First-principles data

| compound | symmetry | functional | result |
|---|---|---|---|
| La-4310 | I4/mmm | r²SCAN+DMFT at 600 K | sensitivity of the electrical resistivity to a factor-of-ten decrease in the assumed scattering rate 19 %; κe(600 K) from paramagnetic DMFT 2.7 W/(m K); DMFT-calculated S²/ρ in the PM phase at 600 K 0.7 μW/(cm K²) |
| CoPd5 | Cmmm | r²SCAN+DMFT at 600 K with a fixed double counting | sensitivity of the electrical resistivity to a factor-of-ten decrease in the assumed scattering rate 44 %; DMFT-calculated S²/ρ in the PM phase at 600 K 1.8 μW/(cm K²); κe(600 K) from paramagnetic DMFT 39.0 W/(m K) |